{"compound": "trigonal Sc6NaN2", "space_group": "#164", "method": "PBEsol", "unit cell volume (Z = 2) [Å³]": 338.8}
{"compound": "rhombohedral In5N2P2Sb", "space_group": "#160", "method": "N12", "unit cell volume (hexagonal axes, 30 atoms) [Å³]": 674.3}
{"compound": "Gd2YO2", "space_group": "I4/mmm", "method": "MACE-MPA-0 (machine-learned potential)", "unit cell volume [Å³]": 256.7, "number of formula units Z": 2}
{"compound": "MoPt3Cu2", "space_group": "P4/mmm", "method": "EAM (force field)", "unit cell volume (6 atoms) [Å³]": 82.89}
{"compound": "hexagonal tungsten monoboride", "space_group": "#187", "method": "r2SCAN", "unit cell volume [Å³]": 22.75, "number of atoms in the cell": 2}
{"compound": "orthorhombic hafnium monosilicide", "space_group": "#65", "method": "PET-OMAD-S (machine-learned potential)", "unit cell volume [Å³]": 68.82, "number of formula units Z": 2}
{"compound": "tetragonal Pd2CaAs2", "space_group": "#129", "method": "r2SCAN", "unit cell volume [Å³]": 191.0, "number of formula units Z": 2}
{"compound": "orthorhombic ordered Al0.8Ga0.2As", "space_group": "#44", "method": "PET-OMat-S (machine-learned potential)", "unit cell volume (20 atoms) [Å³]": 471.9}
{"compound": "orthorhombic strontium chlorofluoride", "space_group": "#62", "method": "r2SCAN", "unit cell volume [Å³]": 234.4, "number of atoms in the cell": 12, "volume per atom [Å³]": 19.53}
{"compound": "cubic BaRbSb", "space_group": "#216", "method": "PBEsol", "unit cell volume (Z = 4) [Å³]": 567.0}
{"compound": "cubic platinum silicide", "space_group": "#198", "method": "PET-OMat-S (machine-learned potential)", "unit cell volume (Z = 4) [Å³]": 122.9}
{"compound": "MnGaP2O8", "space_group": "C2", "method": "r2SCAN", "unit cell volume (24 atoms) [Å³]": 324.6}
{"compound": "tetragonal Sr4Sb2O", "space_group": "#107", "method": "HSE06", "unit cell volume [Å³]": 429.9, "number of atoms in the cell": 14, "volume per atom [Å³]": 30.70}
{"compound": "Cd2GaTaAs4", "space_group": "Pmm2", "method": "r2SCAN", "unit cell volume [Å³]": 208.1, "number of atoms in the cell": 8}
{"compound": "monoclinic Pb3CaGe2O8", "space_group": "#5", "method": "r2SCAN", "unit cell volume (Z = 2) [Å³]": 427.4, "volume per atom [Å³]": 15.26}
{"compound": "monoclinic CaSi2O5", "method": "r2SCAN+rVV10", "unit cell volume (Z = 4) [Å³]": 318.7, "volume per atom [Å³]": 9.960}
{"compound": "monoclinic MnSr2O3", "space_group": "#15", "method": "PBEsol", "remark": "not the ground state", "unit cell volume (Z = 8) [Å³]": 730.4}
{"compound": "SrAg3Ga", "space_group": "I4mm", "method": "r2SCAN", "unit cell volume [Å³]": 226.8, "number of formula units Z": 2}
{"compound": "tetragonal Cu4BaO4", "space_group": "#125", "method": "r2SCAN", "unit cell volume (Z = 2) [Å³]": 266.2}
{"compound": "tetragonal InSbSe2", "space_group": "#140", "method": "LDA", "unit cell volume [Å³]": 397.9, "number of atoms in the cell": 16, "volume per atom [Å³]": 24.87}
{"compound": "KBaAs", "space_group": "F-43m", "method": "PBEsol", "unit cell volume (Z = 4) [Å³]": 458.6}
{"compound": "Na2BaSnCl6", "space_group": "R3", "method": "B3LYP+SOC", "unit cell volume (hexagonal axes, 30 atoms) [Å³]": 935.6, "volume per atom [Å³]": 31.19}
{"compound": "CdO", "space_group": "F-43m", "method": "optB88-vdW", "unit cell volume (8 atoms) [Å³]": 134.5}
{"compound": "tetragonal La2MgSiO6", "space_group": "#87", "method": "SevenNet-0 (machine-learned potential)", "unit cell volume (Z = 2) [Å³]": 227.8}